Computed values

crystal  space group  theory  ratio of the second-greatest to the greatest of the three principal plasma energies  share of sunlight that a flat surface absorbs [%]  transmittance of daylight through a film 10 nm thick [%]  plasmonic quality −ε1/ε2 at 633 nm  reflectance at 633 nm [%]  contrast of the reflectance between polarisations at 633 nm [points]
Zr₂₁S₈  #87  r2SCAN  0.39  44  26  0.00  53  2